Calculated properties

We ran GGA-PBEsol on HgBaKSb (space group #215) and found that its conventional cell volume is 554.3 Å³ and its number of atoms in the cell is 16.

We ran r2SCAN+rVV10 on Pb2ZnWO6 (lead zinc tungstate) (space group #31) and found that its conventional cell volume (20 atoms) is 263.4 Å³.

When MoVGaO7 (space group #40) is calculated with GGA-PBE, the conventional cell volume is 730.0 Å³, the number of atoms in the cell is 40 and the volume per atom is 18.25 Å³.

When Sn4Ni (space group #68) is calculated with GGA-PBEsol, the conventional cell volume (Z = 4) is 444.1 Å³ and the volume per atom is 22.20 Å³.

We ran HSE06 on Ru4ThP12 (space group #204) and found that its conventional cell volume (34 atoms) is 515.4 Å³.

We ran GGA-PBEsol on SnMn2Ti (space group #40) and found that its conventional cell volume is 231.9 Å³ and its number of atoms in the cell is 16.

When α-B (space group R-3m) is calculated with PET-MAD-S 1.6 (machine-learned potential), the conventional cell volume (hexagonal axes) is 256.9 Å³ and the number of atoms in the cell is 36.

When TiMoGe4 (space group P6222) is calculated with r²SCAN, the conventional cell volume is 276.3 Å³ and the number of atoms in the cell is 18.

We ran r²SCAN on Mo2W8NbTa (space group #2) and found that its conventional cell volume is 193.7 Å³, its number of formula units Z is 1 and its volume per atom is 16.14 Å³.

We ran r²SCAN on CdRb2O2 (space group #60) and found that its conventional cell volume is 423.6 Å³ and its number of formula units Z is 4.

We ran PBE+D3 on cubic Mo4GaS8 and found that its conventional cell volume (Z = 4) is 906.9 Å³.

When CuZrGeAs (space group #129) is calculated with r²SCAN, the conventional cell volume is 133.2 Å³, the number of atoms in the cell is 8 and the volume per atom is 16.65 Å³.

When IrZn2Na3O6 (space group #12) is calculated with r²SCAN, the conventional cell volume (Z = 2) is 260.2 Å³.

We ran r²SCAN on TiNbVZn (space group P4mm) and found that its conventional cell volume is 62.60 Å³ and its number of atoms in the cell is 4.

We ran HSE06 on Mn2VZrHf2Si4 (space group #8) and found that its conventional cell volume is 302.7 Å³ and its number of atoms in the cell is 20.

We ran SevenNet-l3i5 (machine-learned potential) on Zr2Pb3SrS4Te4 (space group #38) and found that its conventional cell volume is 834.2 Å³ and its number of atoms in the cell is 28.

We ran PET-OMat-S (machine-learned potential) on VCu3Se3S (space group #160) and found that its conventional cell volume (hexagonal axes, 24 atoms) is 517.6 Å³.

We ran MS2 on ZnScAl2 (space group #216) and found that its conventional cell volume is 273.6 Å³ and its number of formula units Z is 4.

When AlIn3As3Sb (space group #6) is calculated with SOGGA, the conventional cell volume is 224.5 Å³ and the number of formula units Z is 1.

We ran PET-OMat-S (machine-learned potential) on Sc4RuAg3 (space group P4/mmm) and found that its conventional cell volume (Z = 1) is 154.6 Å³.

We ran PET-OMat-S (machine-learned potential) on SrNiBr6 (space group R-3) and found that its conventional cell volume (hexagonal axes) is 721.9 Å³ and its number of atoms in the cell is 24.

We ran r²SCAN on InAsS4 (space group #82) and found that its conventional cell volume (12 atoms) is 316.0 Å³.

We ran LAK on Al3Cu (space group #123) and found that its conventional cell volume (Z = 1) is 59.14 Å³.

We ran PET-OMat-S (machine-learned potential) on ZrTaC2 (space group #166) and found that its conventional cell volume (hexagonal axes, Z = 3) is 144.5 Å³.